crystal  space group  system  method  remark  enthalpy of formation [eV/atom]
Y₂Ta₃Si₄  P2₁/c  -  r2SCAN  -  -0.8
Sb3AsTe6  P21/m  -  r2SCAN+rVV10  -  -0.1
Cu₆InSn  P4/nmm  SL with (m, n) = (2, 2)  PET-OMAD-S (machine-learned potential)  -  0.0
Ge₄SSe₂Te  P4mm  -  PET-MAD-S 1.6 (machine-learned potential)  -  -0.1
Ir₅ZnIn₂B₂  P4/mbm  -  r2SCAN  -  -0.2
TlRa₂LaCu₂O₇  Pmm2  -  r2SCAN+U  -  -2.0
Ag4AuZn5  P4/mmm  -  r2SCAN  -  -0.1
Mo₂RhAl  Pmmm  -  MS-PBEl  doubtful: it includes the strain energy of another functional's geometry  -0.3